Computed values

Crystal & Symmetry & Functional & Result \\
\hline
cobalt(II) selenide & P6$_{3}$/mmc, No. 194 & revPBE & conventional cell volume (Z = 2) 59.91 Å³ \\
Hg$_{3}$SeS$_{2}$ & C2, No. 5 & DFT-r2SCAN & unit-cell volume 315.0 Å³; number of formula units Z 2; volume per atom 26.25 Å³ \\